PET-MAD-S 1.6+D3(BJ) (machine-learned potential) predicts that a sheet of 3R-MoSSe [R3m] (1 layer) has a cleaving energy of 0.47 J m-2. PBE+D3(BJ) predicts that a two-dimensional crystal of PtPdTe2Se2 [Pm, No. 6] (1L) has a cleaving energy of 0.93 J m-2. PET-OMat-S+D3(BJ) (machine-learned potential) gives a two-dimensional crystal of 4H-cadmium iodide (1L) a cleaving energy of 0.21 J m-2. optB88-vdW gives a two-dimensional crystal of BiSbBr6 [R3, No. 146] (1L) a cleaving energy of 0.25 J m-2.